Simulation summary

r2SCAN predicts that CuRuTeO6 in C2/c has a total spin moment of 3.00 μB/formula unit.
r2SCAN predicts that LiScTe4Tl2Zn in R3m, rhombohedral has a total magnetic moment of 0.00 μB/formula unit.
r2SCAN gives As2PaY in P63/mmc, hexagonal a net moment of 0.00 μB/formula unit.
r²SCAN+rVV10 gives ReS4Ti in P-3m1, trigonal a magnetic moment per formula unit of 0.49 μB.
PBE predicts that MgSnV3 in R-3m, rhombohedral has a total spin moment of 0.00 μB per formula unit.
r²SCAN+rVV10 gives ilmenite potassium metaantimonate a magnetic moment of 0.00 μB per formula unit.
r2SCAN gives CdNi in P4/mmm, tetragonal a magnetic moment of 0.00 μB per formula unit.
r²SCAN+U predicts that CrF6Fe in R-3, rhombohedral has a magnetic moment of 2.0 μB per formula unit.
r²SCAN+rVV10 predicts that TlBr (thallous bromide) in R3m, rhombohedral has a total spin moment per formula unit of 0.00 μB.
r2SCAN gives Ca2HfO4 in Pbca, orthorhombic a net magnetic moment of 0.00 μB per formula unit.
r2SCAN predicts that C4Ga5 in P-1, triclinic has a magnetic moment of 0.00 μB per formula unit.
PBE predicts that Mn2BiSbSe4I2 in Cm (remark: another spin order may be lower) has a magnetic moment of 10.0 μB/formula unit.
r2SCAN predicts that IrV3Zr2 in P63/mmc, hexagonal has a magnetic moment of 0.00 μB per formula unit.
PBEsol predicts that In4Pd3 in P4/mmm, tetragonal has a magnetic moment of 0.00 μB/formula unit.
LAK predicts that CoFe3 in P4/mmm, tetragonal has a total magnetic moment of 9.81 μB/formula unit.
HSE06 gives Mn(SeO3)2 (manganese(IV) selenite) in P21/c, monoclinic (remark: the magnetic order is undecided) a magnetic moment of 0.00 μB per formula unit.
PBE0 gives Cl2LiRb in Cmcm, orthorhombic a total magnetic moment per formula unit of 0.00 μB.
vdW-DF-cx predicts that Fe3O9Sr2Y in P-3m1, trigonal (remark: another spin order may be lower) has a net magnetic moment of 9.75 μB per formula unit.
PBEsol predicts that Y2NiF8 in C2/m (remark: other calculations of this phase find no net moment) has a total magnetic moment per formula unit of 2.00 Bohr magnetons.
WC predicts that Au3Co in P4/mmm, tetragonal (remark: not the ground state) has a net magnetic moment of 1.85 μB per formula unit.
r2SCAN predicts that AcAl2LaO6 in P4/mmm, tetragonal has a total magnetic moment of 0.00 μB/formula unit.
r2SCAN predicts that CuP2Sc in P21/m, monoclinic has a total magnetic moment per formula unit of 0.00 μB.
HSE06+D3 gives PbCl2 (lead dichloride) in P4/nmm, tetragonal a net magnetic moment of 0.00 μB per formula unit.
r²SCAN+rVV10 gives rhombohedral dibismuth tritelluride a total magnetic moment of 0.00 μB/formula unit.